Computed values

At the DFT-PBEsol level, Si4Ti2VZr (space group Pmm2) shows a cell volume V of 120.2 Å³, a number of formula units Z of 1 and a volume per atom of 15.03 Å³.

At the PET-OMAD-S (machine-learned potential) level, open-framework Si (Si24) shows a cell volume V of 517.3 Å³ and a number of atoms in the cell of 24.